Calculated properties

PBE0 gives tetragonal KrF2 (krypton difluoride) (space group I4/mmm) a computed direct band gap of 6.50 eV, a calculated density of 3.06 g/cc and an energy above the convex hull of competing phases of 64 meV/atom. In experiments on KrF2 (solid), the density is 3.24 g/cm³.